Simulation summary

compound  symmetry  functional  result
Ba2 Pd1 Te4  No. 71  r2SCAN+rVV10  unit cell volume (14 atoms) 514.5 Å³
Ag2V2O7  C2/c  r2SCAN+U  unit cell volume (44 atoms) 681.1 Å³
Ga2 Ge2 S5  No. 164  rev-vdW-DF2  unit cell volume (Z = 1) 173.5 Å³; volume per atom 19.27 Å³
Mg8PtSi2  C2/m  DFT-r2SCAN  unit cell volume 424.4 Å³; number of formula units Z 2